compound  space group  method  lowest zone-center optical phonon frequency (MLIP, imaginary shown as negative) [1/cm]  ML-potential frequency of the top Gamma-point phonon excluding the LO shift [1/cm]  lowest phonon frequency at cell-doubling wavevectors from a machine-learning potential (negative if imaginary) [1/cm]  most negative phonon frequency (MLIP, 0 if no imaginary modes) [1/cm]  maximum phonon frequency (machine-learning potential) [1/cm]  average phonon frequency from a machine-learning interatomic potential [1/cm]
MnVO4  C2/m  a learned potential, harmonic, on a structure that the potential relaxed and DFT didn't  110  972  53  0  1017  407